1. α-quartz SiO2 (P3221), Zr on Si's site next to a vacancy of Si: DFT-HSE06 (remark: Zr_Si–v_Si(-4) can rearrange into a lower defect; Zr_Si–v_Si(-4) has rearranged away from the named sites; Zr_Si–v_Si(-4) may not be converged; Zr_Si–v_Si can rearrange into a lower defect) μ_spin(q = -4) 0 μB